1. non-crystalline Si$_{0.95}$Y$_{0.05}$O$_{0.439}$N$_{1.024}$: r2SCAN+rVV10 (remark: a learned potential made the glass) Born effective charge averaged over N atoms -2.34 e, Born effective charge averaged over O atoms -1.98 e, Born effective charge averaged over Si atoms 3.25 e, Born effective charge averaged over Y atoms 3.62 e
2. Zr2Ir in I4/mcm: hybrid DFT (HSE06) formation energy from the elements -0.78 eV/atom